Simulation summary

Pd₂TiSr [P4/mmm] by r²SCAN -> unscreened plasma energy of free electrons 3.80 eV, least unscreened plasma energy over polarisations 2.58 eV, lowest plasmon 10.45 eV, plasmonic quality −ε1/ε2 at 633 nm 0.49, sunlight absorbed by an opaque piece 43 %, daylight through a 10 nm film 38 %
Hf3C2S [P63/mmc] by r²SCAN -> unscreened plasma energy of free electrons 3.22 eV, least unscreened plasma energy over polarisations 2.58 eV, lowest plasmon 21.27 eV, sunlight absorbed by an opaque piece 48 %, daylight through a 10 nm film 31 %, width of hyperbolic range 0.00 eV
Sr2Au2Bi [P4/mbm] by r²SCAN+rVV10 -> unscreened plasma energy of free electrons 4.86 eV, least unscreened plasma energy over polarisations 4.49 eV, lowest plasmon 2.56 eV, width of clear window above plasmon 0.00 eV, sunlight absorbed by an opaque piece 41 %
ZnGa3Al4 [Imm2] by r²SCAN -> unscreened plasma energy of free electrons 8.58 eV, least unscreened plasma energy over polarisations 8.03 eV, lowest plasmon 14.45 eV, plasmonic quality −ε1/ε2 at 633 nm 1.9, sunlight absorbed by an opaque piece 12 %, daylight through a 10 nm film 8 %
RhRuLu₂ [Fm3̄m] by r²SCAN -> unscreened plasma energy of free electrons 6.26 eV, lowest plasmon 11.58 eV, plasmonic quality −ε1/ε2 at 633 nm 0.54, sunlight absorbed by an opaque piece 40 %, daylight through a 10 nm film 45 %, mean interband ε2 from 800 to 2500 nm 23
AlTaZr₂ [P4/mmm] by r²SCAN -> unscreened plasma energy of free electrons 4.40 eV, least unscreened plasma energy over polarisations 2.89 eV, lowest plasmon 17.37 eV, sunlight absorbed by an opaque piece 43 %, daylight through a 10 nm film 22 %, width of hyperbolic range 0.00 eV
InCu₄Hf [F4̄3m] by r²SCAN -> unscreened plasma energy of free electrons 3.92 eV, lowest plasmon 13.29 eV, plasmonic quality −ε1/ε2 at 633 nm 0.43, sunlight absorbed by an opaque piece 35 %, daylight through a 10 nm film 16 %, mean interband ε2 from 800 to 2500 nm 33
Zn₉Ag₂Hf [R3̄m] by r²SCAN -> unscreened plasma energy of free electrons 3.62 eV, least unscreened plasma energy over polarisations 3.36 eV, lowest plasmon 12.34 eV, sunlight absorbed by an opaque piece 39 %, daylight through a 10 nm film 16 %, width of hyperbolic range 0.00 eV
Y2Zn6Ge3 [P-62m] by r²SCAN -> unscreened plasma energy of free electrons 2.23 eV, least unscreened plasma energy over polarisations 2.04 eV, lowest plasmon 14.79 eV, sunlight absorbed by an opaque piece 43 %, daylight through a 10 nm film 10 %, width of hyperbolic range 0.00 eV
U₂N₃ [Ia3̄] by r²SCAN -> unscreened plasma energy of free electrons 0.50 eV, lowest plasmon 17.24 eV, sunlight absorbed by an opaque piece 70 %, daylight through a 10 nm film 63 %, mean interband ε2 from 800 to 2500 nm 9.8
V₂B [I4/mcm] by r²SCAN -> unscreened plasma energy of free electrons 4.10 eV, least unscreened plasma energy over polarisations 3.42 eV, lowest plasmon 22.90 eV, sunlight absorbed by an opaque piece 41 %, daylight through a 10 nm film 16 %, width of hyperbolic range 0.00 eV
KFrTe₄ [P4/mmm] by r²SCAN+rVV10 -> unscreened plasma energy of free electrons 6.60 eV, least unscreened plasma energy over polarisations 0.24 eV, lowest plasmon 4.18 eV, width of clear window above plasmon 0.38 eV, plasmonic quality −ε1/ε2 at 633 nm 10, sunlight absorbed by an opaque piece 32 %
In₇Zn₄La₃ [C2/m] by r²SCAN -> unscreened plasma energy of free electrons 3.77 eV, least unscreened plasma energy over polarisations 3.30 eV, lowest plasmon 12.01 eV, plasmonic quality −ε1/ε2 at 633 nm 0.28, sunlight absorbed by an opaque piece 37 %, daylight through a 10 nm film 19 %
NiIr4Ga5 [P4/mmm] by r²SCAN -> unscreened plasma energy of free electrons 4.31 eV, least unscreened plasma energy over polarisations 3.93 eV, lowest plasmon 20.06 eV, plasmonic quality −ε1/ε2 at 633 nm 0.03, sunlight absorbed by an opaque piece 44 %, daylight through a 10 nm film 32 %
Pd₂Y₂Ge₃ [Cmcm] by r²SCAN -> unscreened plasma energy of free electrons 2.66 eV, least unscreened plasma energy over polarisations 2.14 eV, lowest plasmon 15.22 eV, sunlight absorbed by an opaque piece 49 %, daylight through a 10 nm film 23 %, width of hyperbolic range 0.00 eV
AlPdSi [F4̄3m] by r²SCAN -> unscreened plasma energy of free electrons 7.45 eV, lowest plasmon 17.10 eV, plasmonic quality −ε1/ε2 at 633 nm 0.94, sunlight absorbed by an opaque piece 33 %, daylight through a 10 nm film 67 %, mean interband ε2 from 800 to 2500 nm 5.2